vuorelainenite (MnV2O4) by PBEsol+DMFT at 600 K → magnetic ions' share of the states at the poorer edge of the gap by DMFT, taken as 0 if there is no gap or a wide band sets it 85 %
thorium tellurite (Th(TeO3)2) (space group P2_1/c, no. 14), temperature: 300 by Boltzmann equation in r2SCAN+rVV10 → mean lattice thermal conductivity in r2SCAN with dispersion forces at 300 K 1.47 W/(m K), lattice thermal conductivity in its worst direction at 300 K by the Boltzmann equation in r2SCAN 1.27 W/(m K), ratio of the best direction's lattice thermal conductivity to the worst's at 300 K by the Boltzmann equation in r2SCAN 1.33, mean width of the phonons, as a share of their frequency, at 300 K by the Boltzmann equation in r2SCAN 3.20 %, share of the lattice thermal conductivity that is tunnelling between modes at 300 K by the Boltzmann equation in r2SCAN 22.00 %
Pd7In (space group Fm-3m, no. 225), elements: metals by DFT-LDA → energy of the cheapest swap of two unlike atoms -0.03 eV
potassium metaphosphate (KPO3) (space group P2_1/c, no. 14), V_O center, site 4e at 0.27 0.55 0.03, in the growth that favours it most by r2SCAN with HSE06 band edges (remark: further charges may be stable) → formation energy with Fermi level in mid gap 0.89 eV
Na2Cu4S3 (space group C2/m, no. 12) by HSE06 + SOC → undoped carriers of each sign (600 K) 2.2e+16 per cm³, undoped carriers of each sign (900 K) 5.9e+17 per cm³
YSnF7 (space group P21/c), S on F's site, site 4e at 0.02 0.74 0.95 by HSE06 hybrid DFT (remark: further charges may be stable) → transition level above valence band (0/-1) 4.99 eV, transition level below conduction band (0/-1) 2.68 eV
SrPd5 (space group P6/mmm, no. 191) by r2SCAN meta-GGA → ratio of the second-greatest to the greatest of the three principal plasma energies 0.81, share of sunlight that a flat surface absorbs 35 %, transmittance of daylight through a film 10 nm thick 27 %, plasmonic quality −ε1/ε2 at 633 nm 0.51, reflectance at 633 nm 63 %, contrast of the reflectance between polarisations at 633 nm 7 points
Rb2Li14Hf3O14 (space group Immm, no. 71) by r2SCAN meta-GGA → mean Bader basin volume (Rb) 24.1 Å³, mean Bader basin volume (Li) 2.9 Å³, mean Bader basin volume (Hf) 10.1 Å³, mean Bader basin volume (O) 16.5 Å³
Ag2NbAsO6 (space group P-1) by r2SCAN meta-GGA → lowest optical phonon at the zone centre (negative if imaginary) 33.33 cm⁻¹, mean electronic relative permittivity 4.129, long-wavelength refractive index (mean over directions) 2.032
BaCu4P2 (space group R-3m, no. 166) by HSE06 hybrid DFT (remark: doubtful: it includes the strain energy of another functional's geometry) → formation energy -0.47 eV per atom
Y3BiS6 (space group R-3, no. 148) by r2SCAN shifted to the HSE06 gap + SOC → calculated onset above band gap 0.22 eV, onset of direct absorption at 10 per μm 2.63 eV, direct absorption at 589 nm 0.00 per μm, efficiency of an ideal solar cell 0.5 μm thick by direct absorption 12.0 %
YAuO3 (space group Pbcm, no. 57) by r2SCAN meta-GGA → density 8.29 g/cm³